First-principles data

At the r²SCAN level, orthorhombic Li₅YS₄ [Immm] shows an electron effective mass m_e* along the a direction of 0.32 m_0 and a b-axis electron effective mass of 0.47 m_0.
At the r2SCAN+rVV10 level, Ba2MnZrSe5 [Cmc21] shows an electron effective mass m_e* along the a direction of 0.25 m_0, a m_e* along c of 1.1 m_0 and a b-axis electron effective mass of 6.0 m_0.
According to r2SCAN+rVV10, orthorhombic Sr₃PtP₂ [Pnma] has a b-axis electron effective mass of 0.65 m_0, a m_e* along c of 0.71 m_0 and an electron effective mass m_e* along the a direction of 2.4 m_0.
At the r2SCAN+rVV10 level, C10H15As5Cu2FeI2 [P-1] shows an effective mass of electrons at an angle of 17° to [011] of 5.3 m_0, an effective mass of electrons at an angle of 14° to [11̄1] of 14 m_0 and an electron effective mass m* along a direction tilted 19° from the reciprocal axis a* of 17 m_0.
At the r²SCAN level, tetragonal Sr₂MgRhO₆ [I4/m] shows an electron mass m* in the basal (ab) plane of 0.50 m_0 and a m_e* along c of 22 m_0.
According to r²SCAN, Tl2MgPu3O12 [C2/m] has a b-axis electron effective mass of 3.1 m_0 and an electron effective mass m_e* at 5° from the (001) normal of 30 m_0.
According to r2SCAN+rVV10, C10H8O2 [P-1] has an effective mass of electrons at an angle of 3° to the crystallographic b axis of 1.8 m_0 and an electron effective mass along a direction 9° from [100] of 11 m_0.
According to r2SCAN+U, trigonal GdCrSeO₆ [P3̄1c] has an electron mass m* in the basal (ab) plane of 2.5 m_0 and a m_e* along c of 1.5 m_0.
At the r²SCAN level, tetragonal K₄Mg₃H₁₀ [I4/mmm] shows an electron mass m* in the basal (ab) plane of 0.54 m_0.
At the r2SCAN+U level, monoclinic WO(AsO₄) [C2/c] shows a m_e* along c of 0.51 m_0, an electron effective mass perpendicular to the bc plane of 1.5 m_0 and a b-axis electron effective mass of 3.7 m_0.
According to r2SCAN+U, rhombohedral CsUI₆ [R3̄] has an electron mass m* in the basal (ab) plane of 6.8 m_0 and a m_e* along c of 4.7 m_0.
According to r2SCAN+rVV10, monoclinic C₅H₂Cl₃N [P2₁/c] has an electron effective mass m_e* at 4° from the (001) normal of 1.4 m_0, an electron effective mass along a direction 4° from [100] of 5.4 m_0 and a b-axis electron effective mass of 23 m_0.